DFT results

crystal, space group, theory, result
TiReFe4, F-43m, PET-OMat-S (machine-learned potential), unit cell volume (Z = 4) 293.7 Å³
LiBrF2, C2, DFT-r2SCAN, unit cell volume 128.1 Å³; number of atoms in the cell 8